Al4NP2As in Pmm2 by r²SCAN -> unit cell volume (Z = 1) 142.8 Å³
Sr3FeMoO7 in I4mm by PBE+U -> unit cell volume 333.4 Å³, number of formula units Z 2
Li4Cu4P3 in P-3m1 by r²SCAN -> unit cell volume 141.2 Å³, number of atoms in the cell 11, volume per atom 12.84 Å³
SnNi2Se3 in P-3m1 by r²SCAN -> unit cell volume (12 atoms) 229.1 Å³
LiBa2Ge3 in Fddd by r²SCAN -> unit cell volume (96 atoms) 2694 Å³
BaMgPbSb in P-3m1 by optB86b-vdW -> unit cell volume (8 atoms) 271.8 Å³
Sn2PbBi2 in I4/mmm by GGA-PBEsol -> unit cell volume 307.6 Å³, number of formula units Z 2, volume per atom 30.76 Å³
RbCu6O8 in Pmmm by r²SCAN -> unit cell volume (Z = 4) 841.8 Å³
CsKMg2As2 in P4mm by GGA-PBEsol -> unit cell volume 172.3 Å³, number of formula units Z 1, volume per atom 28.71 Å³
Hg3Zn3S4Te2 in P3m1 by r²SCAN -> unit cell volume (Z = 1) 306.1 Å³
Ga2TaO3 in P1 by r²SCAN -> unit cell volume 998.6 Å³, number of formula units Z 12
Cs2PdP2 in Cmcm by r²SCAN -> unit cell volume 644.4 Å³, number of atoms in the cell 20, volume per atom 32.22 Å³
Ba2MnIF5 in Immm by HSE -> unit cell volume (Z = 2) 364.5 Å³
BaMgAg2V2O8 in P-3 by r2SCAN+D3(BJ)-ATM -> unit cell volume (Z = 1) 187.7 Å³
Sr6SeTe5 in C2/m by r²SCAN -> unit cell volume 878.6 Å³, number of atoms in the cell 24
Mn3Al3SiGe2 in Aem2 by r²SCAN -> unit cell volume 448.4 Å³, number of formula units Z 4, volume per atom 12.46 Å³